Simulation summary

According to r2SCAN, recoil-free γ-ray resonance absorption by iridium-193 in Hf$_4$Fe$_3$Ir (Pmmm, no. 47) has an isomer shift (IS) at the Ir site relative to Ir metal of 1.79 mm/s.
According to r2SCAN, recoil-free γ-ray resonance absorption by iridium-193 in IrZnB (P2$_1$/m, no. 11) has an isomer shift (IS) at the Ir site relative to Ir metal of -0.23 mm/s.
According to r2SCAN, the 193Ir Mössbauer spectrum of VCoNiIr (Pmmm) has an isomer shift (IS) at the Ir site relative to Ir metal of 1.46 mm/s.
At the r²SCAN+rVV10 level, the 193Ir Mössbauer spectrum of IrIn3F (Cmmm) shows an isomer shift (IS) at the Ir site relative to Ir metal of 0.24 mm/s.
At the r2SCAN level, the 193Ir Mössbauer spectrum of Sr2IrZn7 (P-4m2) shows an isomer shift (IS) at the Ir site relative to Ir metal of 0.43 mm/s.
At the r2SCAN level, the 193Ir Mössbauer spectrum of Fe3NiIr4 (I4/mmm) shows an isomer shift (IS) at the Ir site relative to Ir metal of 0.46 mm/s.
According to r²SCAN+rVV10, the 193Ir Mössbauer spectrum of BaIrSb2 (Cmcm) has an isomer shift (IS) at the Ir site relative to Ir metal of -0.18 mm/s.